Computed values

According to DFT (r2SCAN), Au4BaCs (space group P6/mmm) has a unit-cell volume (Z = 1) of 185.8 Å³.